Q: What does PET-OMat-S (machine-learned potential) give for GaAlBAs3 in P3m1 (at 7.5 GPa)?
A: The isotropic average of the lattice thermal conductivity tensor at 300 K is 21.27 W/(m·K), the phonon thermal conductivity perpendicular to the c-axis at 300 K is 25.40 W/(m·K), the lattice thermal conductivity in the c direction at 300 K is 12.99 W/(m·K) and the orientation-averaged phonon thermal conductivity at 300 K for isotopically pure material is 21.55 W/(m·K).

Q: What does PET-OMAD-S (machine-learned potential) give for CdZn5O6 in C222?
A: The isotropic average of the lattice thermal conductivity tensor at 300 K is 15.40 W/(m·K) and the orientation-averaged phonon thermal conductivity at 300 K for isotopically pure material is 16.31 W/(m·K).

Task: estimate the PBEsol result for AlAuSe₂ in P4₂/m (remark: doubtful).
Answer: isotropic average of the lattice thermal conductivity tensor at 300 K 1.566 W/(m·K), phonon thermal conductivity perpendicular to the c-axis at 300 K 0.792 W/(m·K), lattice thermal conductivity in the c direction at 300 K 3.113 W/(m·K) and orientation-averaged phonon thermal conductivity at 300 K for isotopically pure material 1.577 W/(m·K)

Q: What does r2SCAN give for HfSnGe2O8 in Cmmm (remark: doubtful: two programs disagree under PBEsol)?
A: The isotropic average of the lattice thermal conductivity tensor at 300 K is 19.28 W/(m·K) and the orientation-averaged phonon thermal conductivity at 300 K for isotopically pure material is 19.65 W/(m·K).